Simulation summary

crystal & space group & method & result \\
\hline
BaAl$_2$GaSi & I4mm & DFT-PBEsol & unit-cell volume 212.7 Å³; number of formula units Z 2 \\
InAl$_2$GaSb$_3$As & Pm & DFT-PBEsol & unit cell volume (8 atoms) 229.9 Å³ \\
InAl4BP6 & Cm & DFT-PBEsol & unit cell volume 471.1 Å³; number of formula units Z 2 \\
Sb$_8$S$_3$ & R$\bar{3}$m & r2SCAN+rVV10 & volume of the unit cell (hexagonal axes) 918.4 Å³; number of atoms in the cell 33 \\
Ba$_2$PbHfO$_6$ & Fm$\bar{3}$m & optB88-vdW & volume of the conventional unit cell (40 atoms) 623.4 Å³ \\
wurtzite CdS & P6$_3$mc & DFT-PBEsol & cell volume V (4 atoms) 99.27 Å³ \\
Na2ZnGe & P63/mmc & DFT-r2SCAN & unit cell volume 171.8 Å³; number of atoms in the cell 8 \\
ScBi3Sb2Te9 & P3m1 & HSE06+D3 & unit cell volume 495.2 Å³; number of atoms in the cell 15 \\
Ca4AsP11 & P1 & DFT-HSE06 & conventional cell volume 360.2 Å³; number of formula units Z 1; volume per atom 22.52 Å³ \\
LiMnH2 & P4/mmm & DFT-r2SCAN & unit-cell volume (4 atoms) 30.96 Å³; volume per atom 7.740 Å³ \\
CsK$_2$H$_2$F & Immm & DFT-r2SCAN & unit cell volume 300.5 Å³; number of formula units Z 2 \\
TaTiGe & I4/mmm & SevenNet-l3i5 (machine-learned potential) & volume of the conventional unit cell 194.3 Å³; number of atoms in the cell 12 \\